Task: estimate the r2SCAN+rVV10 result for RbK3Pt2As2 (Pm).
Answer: energy above hull 4 meV/atom, cohesive energy 3.28 eV/atom, states at Fermi level 0.28 per eV per atom, unenhanced Sommerfeld coefficient 5.28 mJ/(mol K²), density 5.64 g/cm³ and formation energy with spin-orbit coupling -0.515 eV/atom